First-principles data

MgHg4O5 in I4/m by MACE-MPA-0 (machine-learned potential) → cell volume V 292.9 Å³, number of formula units Z 2, volume per atom 14.64 Å³
Li2GaBSe4 in I-4 by HSE06 hybrid DFT → cell volume V (16 atoms) 330.9 Å³
LiHgBiF6 in P3 by SCAN+rVV10 → cell volume V (9 atoms) 107.6 Å³
Ni2Rh3Pt3 in Im-3m by r2SCAN meta-GGA → cell volume V 438.4 Å³, number of atoms in the cell 32, volume per atom 13.70 Å³
HfNbO4 in Pmmn by DFT (PBE) → cell volume V (12 atoms) 133.4 Å³
Ag2Mn3V3O12 in C2/c by r2SCAN+U → cell volume V 989.6 Å³, number of atoms in the cell 80, volume per atom 12.37 Å³
Au2Pd2SnSb in I4mm by SevenNet-l3i5 (machine-learned potential) → cell volume V 241.5 Å³, number of formula units Z 2
RbKNaTlF6 in P-1 by HSEsol → cell volume V (40 atoms) 699.2 Å³